1. CuZr4Si4 in C2/m, no. 12: r2SCAN E_f -0.89 eV per atom
2. C6H10CuN2O6S in P-1, no. 2: r²SCAN+rVV10 number of 2p electrons per nitrogen atom in filled states 3.9, barycentre of the filled part of the N 2p band referenced to the valence band edge Ev -5.73 eV, number of 1s electrons per hydrogen atom in filled states 0.7, barycentre of the filled part of the H 1s band referenced to the valence band edge Ev -6.59 eV, number of 3d electrons per copper atom in filled states 9.3, barycentre of the filled part of the Cu 3d band referenced to the valence band edge Ev -2.13 eV